orthorhombic Ca3MoN4 in Pmn21 by r2SCAN meta-GGA -> Bader volume averaged over Ca sites 13.3 Å³, Bader volume averaged over Mo sites 12.2 Å³, Bader volume averaged over N sites 19.6 Å³
BeS in P42/mnm by PET-OMat-S (machine-learned potential) -> atomic volume 15.2 Å³ per atom
hexagonal Mg2Al in P63/mmc by r2SCAN meta-GGA -> enthalpy of formation 0.06 eV atom⁻¹
cubic ordered GaAs0.75P0.25 in P-43m, positive charge carriers (holes) by HSE06 + SOC -> absolute Seebeck coefficient S(T = 900 K) at doping level N = 1e+18 cm⁻³ 627 μV/K, absolute Seebeck coefficient S(T = 900 K) at doping level N = 1e+19 cm⁻³ 430 μV/K, absolute Seebeck coefficient S(T = 900 K) at doping level N = 1e+20 cm⁻³ 245 μV/K, absolute Seebeck coefficient S(T = 900 K) at doping level N = 1e+21 cm⁻³ 105 μV/K